Calculations on TlV3O6(SeO3)2 [P63] with r2SCAN+rVV10 yield a bulk modulus B of 46 GPa.
With r²SCAN, we obtain for orthorhombic Ca<sub>3</sub>AgAu<sub>3</sub> [Imm2, No. 44] a bulk modulus B of 54 GPa.
With GGA-PBEsol, we obtain for monoclinic LiMgLa<sub>2</sub>Au<sub>4</sub>Zn<sub>4</sub> [C2/m, No. 12] a bulk modulus B of 67 GPa.
Calculations on tetragonal PrAsO<sub>4</sub> [I4<sub>1</sub>/a, No. 88] with r²SCAN yield a bulk modulus B of 145 GPa.
Calculations on hexagonal Ta<sub>2</sub>PtAl<sub>3</sub> [P6<sub>3</sub>/mmc, No. 194] with EAM (force field) (remark: doubtful: it relaxed to a cell whose proportions differ from the given one's by over 8%) yield a bulk modulus B of 134 GPa.
Calculations on cubic Cu<sub>3</sub>TiSe<sub>4</sub> [P-43m, No. 215] with r²SCAN yield a bulk modulus B of 32 GPa.
With r2SCAN+rVV10, we obtain for monoclinic Sb<sub>2</sub>TeS<sub>2</sub> [C2/m, No. 12] a bulk modulus B of 23 GPa.
Calculations on tetragonal LaMnCuGe<sub>2</sub> [I-4m2, No. 119] with r²SCAN yield a bulk modulus B of 91 GPa.
Calculations on CuCo2SiO5 [C2/m] with r2SCAN+U yield a bulk modulus B of 118 GPa.
With GGA-PBEsol, we obtain for Sr3HfTi2Pt6 [Cmmm] a bulk modulus B of 106 GPa.
With r²SCAN, we obtain for tetragonal YMg<sub>5</sub> [P4/mmm, No. 123] a bulk modulus B of 41 GPa.
With r2SCAN+rVV10, we obtain for C8H9CoNO6 [P-1] a bulk modulus B of 29 GPa.
With r²SCAN, we obtain for rhombohedral ScAlCO [R-3m, No. 166] a bulk modulus B of 185 GPa.
Calculations on orthorhombic CuAl [Pmma, No. 51] with r²SCAN yield a bulk modulus B of 133 GPa.
Calculations on tetragonal Hf<sub>2</sub>RuPdBi<sub>2</sub> [I-42d, No. 122] with r²SCAN yield a bulk modulus B of 130 GPa.
Calculations on LaPd7Bi2 [I4/mmm] with r²SCAN yield a bulk modulus B of 110 GPa.
With r²SCAN, we obtain for Pb4CGe3 [P3m1] a bulk modulus B of 37 GPa.
With GGA-PBEsol, we obtain for triclinic Bi<sub>7</sub>SbO<sub>12</sub> [P1, No. 1] a bulk modulus B of 27 GPa.
With r²SCAN, we obtain for cubic YSc<sub>3</sub>P<sub>3</sub> [P2<sub>1</sub>3, No. 198] a bulk modulus B of 98 GPa.
With r²SCAN, we obtain for rhombohedral Sc<sub>3</sub>Zr<sub>5</sub>N<sub>8</sub> [R-3m, No. 166] a bulk modulus B of 244 GPa.
With GGA-PBEsol, we obtain for rhombohedral Sc<sub>3</sub>In<sub>3</sub>YN<sub>7</sub> [R3m, No. 160] a bulk modulus B of 191 GPa.
With r²SCAN, we obtain for rhombohedral Ti<sub>5</sub>C<sub>4</sub>O [R-3m, No. 166] a bulk modulus B of 248 GPa.
With r²SCAN, we obtain for RhIrSi [F-43m] a bulk modulus B of 250 GPa.
Calculations on tetragonal MnNi<sub>2</sub>In<sub>4</sub> [P4/mmm, No. 123] with r²SCAN yield a bulk modulus B of 98 GPa.